DFT results

1. LiYSe2 (P3m1): r2SCAN density 4.170 g/cm³, mean distance to the nearest neighbour 2.616 Å, lattice constant a 4.109 Å, lattice constant c 6.910 Å, mean distance from the Se site to its first shell of neighbours 2.767 Å
2. MoGeSi (P3212): r2SCAN density 7.70 g/cm³, energy above competing phases 101 meV/atom, cohesive energy 4.94 eV/atom
3. Er2Mg11Si (P4/nmm): r2SCAN density 3.27 g/cm³, energy above competing phases 75 meV/atom, states at Fermi level 0.46 per eV per atom
4. ZrTaN3 (Ibca): r2SCAN density 8.49 g/cm³, energy above competing phases -20 meV/atom, cohesive energy 7.14 eV/atom
5. Cs3Sc7Zr3S15 (Cm): r2SCAN density 3.57 g/cm³, cohesive energy 5.29 eV/atom, states at Fermi level 0.248 per eV per atom
6. YAl4N5 (Pmn21): r2SCAN density 3.93 g/cm³, energy above competing phases 49 meV/atom, cohesive energy 5.89 eV/atom
7. La3AuN (Pnma): r2SCAN+rVV10 density 8.23 g/cm³, energy above competing phases -36 meV/atom, cohesive energy 5.30 eV/atom, states at Fermi level 0.56 per eV per atom
8. Ca2Cu6Pt7AuO24 (P-1): r2SCAN+U density 9.44 g/cm³, energy above competing phases 43 meV/atom, states at Fermi level 0.28 per eV per atom
9. BaCu2O4 (P4/mbm): r2SCAN+U density 4.90 g/cm³, energy above competing phases 69 meV/atom
10. MoSe3 (Imma): r2SCAN density 6.023 g/cm³, mean distance to the nearest neighbour 2.487 Å, lattice constant a 7.092 Å, lattice constant b 8.619 Å, lattice constant c 6.005 Å, mean distance from the Se site to its first shell of neighbours 2.487 Å
11. TiCo2As (Fm-3m): r2SCAN density 8.00 g/cm³, energy above competing phases 341 meV/atom, cohesive energy 4.56 eV/atom, states at Fermi level 0.36 per eV per atom
12. Mg8Sc15NbO32 (R-3m): PBE0 density 3.66 g/cm³, energy above competing phases 58 meV/atom
13. Pr7Hg3 (P63mc): r2SCAN density 8.00 g/cm³, energy above competing phases 45 meV/atom, states at Fermi level 0.96 per eV per atom
14. amorphous In54Al25W12Zn9 oxide: r2SCAN+rVV10 (remark: a learned potential made the glass) density 6.052 g/cm³, Young's modulus 97.887 GPa, mean coordination of the cations 5.250, mean bond length 2.031 Å, formation energy -2.189 eV/atom
15. TaPtCu (Imm2): r2SCAN density 16.46 g/cm³, energy above competing phases 29 meV/atom, cohesive energy 6.28 eV/atom, states at Fermi level 0.41 per eV per atom
16. Sc6PdTe2 (Pnma): r2SCAN density 5.05 g/cm³, energy above competing phases 2 meV/atom, cohesive energy 4.48 eV/atom, states at Fermi level 0.78 per eV per atom